We ran r²SCAN on NaH2PO4·2H2O (P212121) (remark: signs depend on the cell's orientation) and found that its piezoelectric strain coefficient d14 is -1.0 pC/N, its piezoelectric strain coefficient d25 is -3.2 pC/N and its piezoelectric strain coefficient d36 is -3.2 pC/N. We ran PBEsol with spin–orbit coupling on TiNiIrZn (I-4m2) and found that its maximum phonon energy is 39 meV. We ran r2SCAN+U on orthorhombic CrO3Pr and found that its average Pr vibrational frequency ωav is 138 1/cm, its average Cr vibrational frequency ωav is 328 1/cm and its average O vibrational frequency ωav is 429 1/cm. We ran r2SCAN with spin–orbit coupling on Cs3BAs2 (C2/c) and found that its spin-orbit-induced spin splitting in the valence band is 0.00 meV, its k-linear spin-splitting coefficient of the valence band is 0.00 eV Å, its conduction-electron spin splitting is 0.00 meV and its k-linear conduction-band spin-splitting coefficient is 0.00 eV Å. We ran HSE06 on I7Ta3Te (P6_3mc, #186) and found that its calculated energy gap is 1.21 eV. When AuInMgPt (F-43m, #216) is calculated with r²SCAN, the Re εr at 633 nm wavelength is -6.5 and the imaginary part of the dielectric function at 633 nm is 18. We ran PBEsol on BaCdO6RuSr (Cm, #8) and found that its density of states within about 0.4 eV of the Fermi energy is 0.402 states/eV per atom, its spin polarization near the Fermi level is 73.55 %, its maximum phonon frequency at Γ (simulation cell) is 716.1 1/cm, its largest single-site spin moment (m_max) is 1.053 Bohr magnetons and its mixing enthalpy with respect to C2/m Sr2RuCdO6 and C2/m Ba2RuCdO6 is 5.939 meV/atom. We ran TASK on GaHfLiPt (F-43m, #216) and found that its hole eff. mass (directional harmonic avg.) is 0.510 m_e and its median energy of optical excitations is 4.095 eV. We ran r²SCAN on a neutral O vacancy in Ba2Ir3O9 (I23) (site 12d at 0.36 0 0, O-rich) and found that its unrelaxed E_form is 3.39 eV and its Δμ_tot is 0.0 Bohr magnetons. When AuFO2Sr2 (R-3m, #166) is calculated with HSE06, the calculated energy gap is 3.89 eV. We ran HSE06 on the (001) surface plane of Cd2MgSe4Zn (I-4, #82) (terminated by Mg (out of MgCd) over 2 Se, from the bulk band edges) and found that its surface IP is 7.58 eV. We ran r2SCAN with HSE06 band edges on an Ag-on-Sn antisite (Ag_Sn) in AgAsO5Sn (C2/c, #15) (in equilibrium with the host's decomposition products) and found that its E_form at the VBM (q = -2) is 5.66 eV. When Gd5V2O12 (C2) (at 600 K) is calculated with r2SCAN+U, the κ_lat is 3.4 W/m-K, the κL (isotopically pure) is 3.4 W/m-K, the lattice thermal conductivity of a polycrystal with 100 nm grains is 2.6 W/m-K, the phonon thermal diffusivity is 1.2 mm²/s, the volumetric specific heat at constant volume is 2.92 MJ/(m³ K) and the heat-capacity-weighted anharmonic linewidth (% of frequency) is 4.9. When FeGa2O12P3 (C2, #5) is calculated with r2SCAN+U, the heat of formation is -2.33 eV per atom. When HfRh5Ti4 (P4/mmm, #123) is calculated with r²SCAN, the mean Bader effective charge QB of Hf is 1.47 e, the mean Bader effective charge QB of Ti is 1.46 e and the mean Bader effective charge QB of Rh is -1.47 e. When K3O8OsSr3 (R-3m, #166) is calculated with r²SCAN, the magnitude of ms(Os) with SOC is 0.38 Bohr magnetons and the net spin moment μS from a spin-orbit calculation is 0.84 μB per formula unit. When MgHfRh4Zn2 (P4/mmm) is calculated with r²SCAN, the compression modulus is 177 GPa. When Pt7Ni (Fm-3m) (-3% uniaxial strain along [111]) is calculated with HSEsol, the calculated energy gap is 0.00 eV. When BaF6O4Zr3 (Fm-3m, #225) is calculated with r²SCAN, the square root of the per-axis mean-square displacement (MSD) of Ba at 0 K is 0.036 Å, the square root of the per-axis mean-square displacement (MSD) of Zr at 0 K is 0.031 Å, the square root of the per-axis mean-square displacement (MSD) of O at 0 K is 0.050 Å and the square root of the per-axis mean-square displacement (MSD) of F at 0 K is 0.060 Å. When holes in the valence band of Ge7Si25 (P1, #1) is calculated with r2SCAN with spin–orbit coupling (remark: The undoped crystal's own electrons and holes change the coefficient by 10 μV/K or more up to 10¹⁹ per cm³ at 900 K, and the second set's often at heavier doping and lower temperature too. Those values hang on the gap, and on giving electrons and holes the same relaxation time. r2SCAN usually makes a gap too narrow. HSE06 gives these bands a gap of 1.04 eV), the maximum S²σ/τ at 300 K is 13 ×10¹⁰ W/(m K² s), the maximum S²σ/τ at 600 K is 37 ×10¹⁰ W/(m K² s) and the maximum S²σ/τ at 900 K is 62 ×10¹⁰ W/(m K² s). When B4MgSc (P6/mmm, #191) is calculated with r²SCAN, the average interband dielectric loss factor ε″ over the 800–2500 nm band is 8.2. We ran r2SCAN with HSE06 band edges on an O monovacancy (V_O) in tetragonal FLaO (remark: further charges may be stable) and found that its E_ZPL (hole capture, initial charge +1) is 3.56 eV, its mean phonon energy Eph for capture of a hole by the +1 charge state is 40 meV and its peak emission energy Eem for hole capture at charge +1 (if radiative) is 2.29 eV. When CrLi9N5 (P-1, #2) is calculated with r2SCAN with spin–orbit coupling, the r2SCAN+SOC band gap is 1.37 eV. When Ba5Ga2As6 (Pbam) is calculated with r2SCAN+rVV10, the distance between nearest arsenic atoms is 2.48 Å, the Ga–As nearest-neighbor distance is 2.50 Å and the Ba–As nearest-neighbor distance is 3.26 Å. When O12Pu3Rb2Sr (P-1, #2) is calculated with r²SCAN, the energy above the convex hull is 18 meV/atom, the cohesive energy per atom is 5.21 eV per atom, the crystallographic density Dx is 6.48 g/cm³ and the formation energy with SOC is -2.680 eV per atom. When AlTi2Zn (P4/mmm, #123) is calculated with r²SCAN, the heat of formation is -0.37 eV per atom. When Ba5PdAu4 (P4/mmm) is calculated with r²SCAN, the Ba–Pd nearest-neighbor distance is 3.37 Å and the Ba–Au nearest-neighbor distance is 3.43 Å. When BiLi3Se6Y2 (C2/m, #12) is calculated with r²SCAN, the Li–Se nearest-neighbor distance is 2.81 Å, the Y–Se nearest-neighbor distance is 2.86 Å and the Bi–Se nearest-neighbor distance is 2.92 Å. When CaScCu2Si2 (P-3m1) is calculated with r²SCAN, the Re εr at 633 nm wavelength is 6.7 and the imaginary part of the dielectric function at 633 nm is 22. We ran r²SCAN on orthorhombic Ni2Si and found that its average linear thermal expansivity at T = 300 K is 10.9 ×10⁻⁶ K⁻¹, its average linear thermal expansion coefficient between 300 and 1000 K is 11.8 ×10⁻⁶ K⁻¹, its direction-averaged linear thermal expansivity at 300 K from a full quasi-harmonic calculation is 11.6 ×10⁻⁶ K⁻¹, its thermodynamic Gruneisen parameter (300 K) is 1.93, its (∂P/∂T)_V at 300 K is 6.7 MPa/K and its relative volume increase due to zero-point motion is 0.57 % of volume. Measurements on it find a linear thermal expansion coefficient of 16.5 10⁻⁶/K (298 K). When Cr3Fe16MoRh4 (P-43m, #215) is calculated with r²SCAN (remark: doubtful), the net magnetization is 2.33 μ_B/atom. We ran r²SCAN on As3RbZn4 (P4/mmm, #123) and found that its CBM effective mass is 0.23 m_e.